compound	space group	case	functional	defect formation energy at mid-gap [eV]
Ag2SrSiS4	I222, no. 23	F_{S}, under the most favorable growth conditions for the defect	r2SCAN with HSE06 band edges	1.72